| formula | space group | method | unit cell volume (hexagonal axes) [Å³] | number of atoms in the cell |
|---|---|---|---|---|
| rhombohedral Y3Ga3Zn2N2 | #166 | PBEsol | 1124 | 60 |